DFT results

MgO2Zn [R-3m, rhombohedral] / rigid-ion Morse (force field) / energy difference ΔE with respect to the P4/mmm phase: -2.31 meV/atom
Pt8Ta (110) surface [I4/mmm, tetragonal], thickness t = 11.8 Å / DFT (PBEsol) / surface energy γ: 2.06 J m-2
MgS6Sn2Tl2 [C2/m, monoclinic] / r2SCAN+rVV10 / energy spacing of the two uppermost valence bands: 0.72 eV
Ni(111) on MoO2(−101) (tugarinovite structure) / r2SCAN+rVV10 (remark: this method failed its lab check) / interface separation energy: 1.83 J m-2 / metal–substrate work of adhesion W_a (not exceeding 2σ_metal): 1.83 J m-2 / Young's contact angle: 105 °
LiNaS [Pnma, orthorhombic] / r2SCAN shifted to the HSE06 gap / E_onset (direct absorption, α = 1/μm): 4.41 eV / calculated absorption onset energy minus bandgap: 0.06 eV / E_onset (direct absorption, α = 10/μm): 5.19 eV / absorption coefficient at 589 nm from direct transitions: 0.00 per μm / ideal solar cell efficiency η (thickness L = 0.5 μm, direct absorption): 0.0 %
Sc2CrTeO8 [Cmmm] / r2SCAN meta-GGA / energy above the convex hull: 76 meV/atom / cohesive energy: 5.54 eV per atom / density ρ: 4.88 g cm⁻³ / DFT+SOC formation energy: -2.487 eV per atom
Sb4Te3 [R-3m, rhombohedral], p-type transport / r2SCAN + SOC (remark: The undoped crystal's own electrons and holes change the coefficient by 10 μV/K or more up to 10²⁰ per cm³ at 300 K, up to 10²⁰ at 600 K and up to 10²⁰ at 900 K, and the second set's often at heavier doping and lower temperature too. Those values, of which some even have their sign reversed, hang on the overlap, and on giving electrons and holes the same relaxation time. r2SCAN can close a real gap. HSE06 gives these bands no gap) / Seebeck coefficient α for a doping density of 1e+20/cm³ at 600 K: 62 uV/K
Au6Hf2In [C2/m, monoclinic] / r2SCAN meta-GGA / ω_p: 3.89 eV / v_F,rms: 6.63 ×10⁵ m/s / resistivity–mean free path product (ρλ): 22.9 ×10⁻¹⁶ Ω m² / minimum plasma frequency: 3.14 eV / maximum Drude plasma frequency: 4.48 eV / figure of merit ρλ along the optimal transport axis: 16.9 ×10⁻¹⁶ Ω m²
LiMnFeF6 [P321], (11-20) surface, ending in half a plane of F over Li2F2, from the bulk band edges / HSE06 hybrid DFT / surface ionisation energy: 8.16 eV
EuI8K6 [Fm-3m, cubic] / r2SCAN+rVV10 / iodine 5p band centre (filled states only, valence band top at zero): -3.59 eV
MnO6PdTe [P312, trigonal] / r2SCAN+U / density ρ: 6.27 g cm⁻³ / E_hull (compound itself excluded from the hull): 19 meV/atom
60.8Al2O3-33.3HfO2-5.8Y2O3 glass (mol%) / r2SCAN+rVV10 (remark: a learned potential made the glass) / phonon heat capacity C_v(500 K) in the harmonic approximation: 0.632 J g⁻¹ K⁻¹ / phonon heat capacity C_v(600 K) in the harmonic approximation: 0.662 J g⁻¹ K⁻¹
CaCs3F7 [Cm, monoclinic] / r2SCAN meta-GGA / cell volume per atom: 23.9 Å³/atom
Ag2CdSe2SnTe2 [Fmm2, orthorhombic] / PET-OMat-S (machine-learned potential) / cell volume per atom: 31.9 Å³/atom
MnCo4Ga3 [R-3m] / r2SCAN meta-GGA / V_zz(Mn): -0.03 ×10²¹ V/m²
orthorhombic silver indium disulfide / HSE06 + SOC / intrinsic carrier concentration at 900 K: 1.8e+15 cm⁻³
BaInSn4 [Immm, orthorhombic] / r2SCAN meta-GGA (remark: metallic, and in good metals electrons carry most of the heat) / ratio of bulk modulus to shear modulus: 1.69 / compressional wave velocity: 3.18 km s⁻¹ / transverse elastic wave velocity v_t: 1.83 km s⁻¹ / average elastic wave velocity v_m: 2.03 km s⁻¹ / θ_Debye: 192 K / minimum phonon thermal conductivity: 0.38 W m⁻¹ K⁻¹
C26H20N2O8 [P-1] / r2SCAN+rVV10 / 2p orbital population per N atom (occupied states): 3.6 / nitrogen 2p band centre (filled states only, valence band top at zero): -3.91 eV
MnPRb [P4/nmm, tetragonal] / r2SCAN+rVV10 / vibrational free energy F_vib at T = 50 K: 30 meV/atom / vibrational free energy F_vib at T = 100 K: 26 meV/atom / vibrational free energy F_vib at T = 200 K: 5 meV/atom / vibrational free energy F_vib at T = 298 K: -26 meV/atom / vibrational free energy F_vib at T = 600 K: -164 meV/atom / vibrational free energy F_vib at T = 1000 K: -407 meV/atom
Ba5Ga2In [Fmmm, orthorhombic], substitutional Sn on the Ga site, 1 of 8 replaced / HSE06 hybrid DFT / substitutional energy: -1.02 eV
lanthanum nickel dicarbide [Cc, monoclinic] / r2SCAN meta-GGA / unscreened free-electron (Drude) plasma energy: 2.25 eV / smallest principal Drude plasma energy ħω_p: 1.89 eV / energy of the lowest-lying plasmon: 13.42 eV / solar absorptance of an opaque sample: 58 % / visible light transmittance of a 10 nm film: 31 % / width of the photon-energy range with hyperbolic dispersion: 0.00 eV
TiIrPd [Cmcm] / r2SCAN meta-GGA / elastic constant C11: 316 GPa / elastic constant C12: 183 GPa / elastic constant C13: 232 GPa / elastic constant C22: 327 GPa / elastic constant C23: 169 GPa / elastic constant C33: 295 GPa
O9Pb3Ti2Zr [Cm, monoclinic] / r2SCAN meta-GGA / hole polaron binding energy (Fröhlich model): 113 meV / Fröhlich binding energy for electrons: 162 meV
elemental potassium [Cmcm, orthorhombic] / r2SCAN meta-GGA / nearest-neighbour spacing d(K–K): 4.76 Å
NaCl·H2O [Pmma, orthorhombic] / HSE06 hybrid DFT / calculated band-gap energy: 6.57 eV
NiPd6Cu [P4/mmm] / r2SCAN meta-GGA / ω_p: 5.77 eV / v_F,rms: 4.11 ×10⁵ m/s / minimum plasma frequency: 5.56 eV / maximum Drude plasma frequency: 5.88 eV
FScSe [P4/nmm, tetragonal] / HISS+SOC / electron effective mass m*: 0.43 m_0
SbPO4 [Pnma] / r2SCAN+rVV10 / energy above the convex hull: 6 meV/atom / cohesive energy: 5.02 eV per atom / density ρ: 4.48 g cm⁻³ / DFT+SOC formation energy: -2.055 eV per atom; vs expt.: SbPO4 (P21/m): density 4.45 g/cm³ (X-ray density)
AuBaInO4 [P2/c, monoclinic] / r2SCAN meta-GGA / density ρ: 7.13 g cm⁻³ / E_hull (compound itself excluded from the hull): 170 meV/atom / cohesive energy: 4.27 eV per atom
GaSF [R3m], at 2 GPa / HSE06+D3 / lowest optical phonon frequency at Γ (imaginary shown as negative): 110.0 cm⁻¹
HfNa2SnTe4 [P2/m, monoclinic] / r2SCAN+rVV10 / 5d orbital population per Hf atom (occupied states): 2.7 / 5s orbital population per Sn atom (occupied states): 1.9 / mean energy of the filled tin 5s states measured from the Fermi level: -6.02 eV / 5p orbital population per Sn atom (occupied states): 1.9 / 5s orbital population per Te atom (occupied states): 1.8 / mean energy of the filled tellurium 5s states measured from the Fermi level: -11.48 eV
RhZn5 [P-62m, hexagonal] / r2SCAN meta-GGA / reflectance trough wavelength: 470 nm / reflectivity at the dip: 44 %